Simulation summary

r2SCAN+rVV10 run on orthorhombic C7H5F2NO2 (P212121) finished: E_above_hull = 380 meV per atom, E_coh = 5.00 eV atom⁻¹, density = 1.75 g/cm³
r2SCAN+U run on neptunite (K0.5NaLi0.5FeTiSi4O12) finished: E_above_hull = 0.0 meV per atom, density = 3.25 g/cm³
r2SCAN+rVV10 run on orthorhombic Rb2LiSb (Cmcm) finished: E_above_hull = 1 meV per atom, E_coh = 2.12 eV atom⁻¹, density = 3.22 g/cm³, spin-orbit-corrected formation energy per atom = -0.600 eV atom⁻¹
DFT-r2SCAN run on Ag5SiO4 (Pnnm) finished: E_above_hull = 8 meV per atom, E_coh = 4.04 eV atom⁻¹, density = 7.40 g/cm³